First-principles data

r2SCAN with HSE06 band edges predicts that N on S's site in La3CuGeS7 [P63] (site 6c at 0.11 0.59 0.73, in the growth that favours it most) (remark: further charges may be stable) has a formation energy at the VBM for charge state 0 of 2.98 eV and a formation energy at the VBM for charge state -1 of 3.59 eV.
r2SCAN with HSE06 band edges gives substitutional N on the O site in orthorhombic Na2RbBO3 [Pmmn] (site 4f at 0.54 0.25 0.66, in the growth that favours it most) (remark: further charges may be stable) a formation energy at the VBM for charge state 0 of 1.41 eV and a formation energy at the VBM for charge state -1 of 4.56 eV.
r2SCAN with HSE06 band edges predicts that a N monovacancy in tetragonal GaInN2 [I-42d] (in equilibrium with the phases into which the crystal would decompose) (remark: further charges may be stable) has a formation energy at the VBM for charge state +3 of -0.36 eV, a formation energy at the VBM for charge state +2 of -0.14 eV, a formation energy at the VBM for charge state +1 of 0.17 eV and a formation energy at the VBM for charge state 0 of 1.66 eV.
r2SCAN with HSE06 band edges predicts that substitutional Li on the Zn site in B3 ZnO (in the growth that favours it most) (remark: further charges may be stable) has a formation energy at the VBM for charge state +1 of 2.27 eV, a formation energy at the VBM for charge state 0 of 1.94 eV and a formation energy at the VBM for charge state -1 of 2.06 eV.
r2SCAN with HSE06 band edges gives substitutional F on the S site in monoclinic Ir2GaBiS6 [P2_1/m] (site 2e at 0.05 0.25 0.8, in the growth that favours it most) a formation energy at the VBM for charge state +1 of 0.57 eV, a formation energy at the VBM for charge state 0 of 1.86 eV and a formation energy at the VBM for charge state -1 of 2.33 eV.
r2SCAN with HSE06 band edges predicts that the Bi self-interstitial in orthorhombic Al4Bi2O9 [Pbam] (in the growth that favours it most) (remark: further charges may be stable) has a formation energy at the VBM for charge state +3 of -1.77 eV and a formation energy at the VBM for charge state +1 of 3.36 eV.
r2SCAN with HSE06 band edges gives N vacancy in MgSnN2 [I-42d] (in equilibrium with the phases into which the crystal would decompose) a formation energy at the VBM for charge state +3 of -0.60 eV, a formation energy at the VBM for charge state +2 of -0.61 eV, a formation energy at the VBM for charge state +1 of -0.36 eV and a formation energy at the VBM for charge state 0 of 1.79 eV.
r2SCAN with HSE06 band edges gives P on Ta's site in Ta3N5 [Cmcm] (site 8f at 0 0.13 0.56, in equilibrium with the phases into which the crystal would decompose) a formation energy at the VBM for charge state 0 of 2.35 eV, a formation energy at the VBM for charge state -1 of 4.93 eV and a formation energy at the VBM for charge state -2 of 7.15 eV.
r2SCAN with HSE06 band edges predicts that substitutional Ge on the Sb site in tetragonal AlPd2Ti2Sb [I-42d] (in the growth that favours it most) has a formation energy at the VBM for charge state 0 of 1.38 eV and a formation energy at the VBM for charge state -1 of 1.47 eV.
r2SCAN with HSE06 band edges gives substitutional Al on the Mg site in tetragonal MgAg2GeS4 [I-4] (in the growth that favours it most) a formation energy at the VBM for charge state +1 of -0.91 eV, a formation energy at the VBM for charge state -1 of 3.51 eV, a formation energy at the VBM for charge state -2 of 6.36 eV and a formation energy at the VBM for charge state -3 of 9.08 eV.
r2SCAN with HSE06 band edges gives interstitial Ga in GaAlO3 [R32] (in the growth that favours it most) (remark: further charges may be stable) a formation energy at the VBM for charge state +3 of -5.91 eV and a formation energy at the VBM for charge state +1 of 3.03 eV.
r2SCAN with HSE06 band edges predicts that a Cu monovacancy in monoclinic SnHgCu2SeS3 [Cm] (in the growth that favours it most) has a formation energy at the VBM for charge state 0 of 0.81 eV and a formation energy at the VBM for charge state -1 of 0.86 eV.
r2SCAN with HSE06 band edges predicts that a vanadium monovacancy in palmierite-type V2Ba3O8 (in the growth that favours it most) has a formation energy at the VBM for charge state +2 of -1.18 eV, a formation energy at the VBM for charge state 0 of 3.86 eV, a formation energy at the VBM for charge state -1 of 6.85 eV and a formation energy at the VBM for charge state -2 of 10.61 eV.
r2SCAN+rVV10 with HSE06 band edges predicts that the Te self-interstitial in monoclinic MgCa5Te6 [C2/m] (in the growth that favours it most) (remark: further charges may be stable) has a formation energy at the VBM for charge state +2 of 1.39 eV, a formation energy at the VBM for charge state +1 of 1.80 eV, a formation energy at the VBM for charge state 0 of 2.28 eV and a formation energy at the VBM for charge state -2 of 6.92 eV.
r2SCAN with HSE06 band edges gives a Sc monovacancy in orthorhombic ScYO3 [Ibca] (site 8b at 0.25 0.25 0.25, in the growth that favours it most) (remark: further charges may be stable) a formation energy at the VBM for charge state -3 of 9.87 eV.
r2SCAN with HSE06 band edges gives a Zn-on-S antisite defect in orthorhombic ZnSr2S3 [Pnma] (site 4c at 0.01 0.25 0.4, in the growth that favours it most) a formation energy at the VBM for charge state -4 of 15.74 eV.
r2SCAN with HSE06 band edges gives a Si-on-Ge antisite defect in tetragonal Zn2GeSiP4 [I-4] (in the growth that favours it most) a formation energy at the VBM for charge state 0 of 0.00 eV.
r2SCAN+rVV10 with HSE06 band edges predicts that an interstitial H atom in rhombohedral CdHgSeS [R3m] (in the growth that favours it most) has a formation energy at the VBM for charge state +1 of 0.42 eV and a formation energy at the VBM for charge state 0 of 1.11 eV.
r2SCAN+rVV10 with HSE06 band edges gives substitutional Er on the In site in tetragonal SnIn2MgAs4 [I-42m] (in the growth that favours it most) a formation energy at the VBM for charge state 0 of 1.59 eV.
r2SCAN+rVV10 with HSE06 band edges predicts that substitutional Ni on the Bi site in tetradymite-type Bi2TeSe2 (in the growth that favours it most) (remark: further charges may be stable) has a formation energy at the VBM for charge state +1 of 1.05 eV, a formation energy at the VBM for charge state 0 of 1.28 eV, a formation energy at the VBM for charge state -1 of 1.47 eV, a formation energy at the VBM for charge state -2 of 2.72 eV and a formation energy at the VBM for charge state -3 of 3.74 eV.
r2SCAN with HSE06 band edges gives substitutional Li on the Mg site in monoclinic TaMgLaSrO6 [Pc] (in the growth that favours it most) (remark: further charges may be stable) a formation energy at the VBM for charge state 0 of 1.65 eV and a formation energy at the VBM for charge state -1 of 2.62 eV.
r2SCAN with HSE06 band edges predicts that substitutional Mg on the Li site in rhombohedral NbTaLi2O6 [R3] (site 3a at 0 0 0.5, in the growth that favours it most) (remark: further charges may be stable) has a formation energy at the VBM for charge state +1 of -3.89 eV.
r2SCAN+rVV10 with HSE06 band edges gives substitutional Cl on the Se site in monoclinic AuAgTeSe3 [P2_1/m] (site 2e at 0.4 0.25 0.35, in the growth that favours it most) (remark: further charges may be stable) a formation energy at the VBM for charge state +1 of 1.06 eV and a formation energy at the VBM for charge state 0 of 1.26 eV.
r2SCAN with HSE06 band edges gives a Ca monovacancy in rhombohedral HfBi2CaO6 [R3] (in the growth that favours it most) a formation energy at the VBM for charge state -2 of 4.74 eV.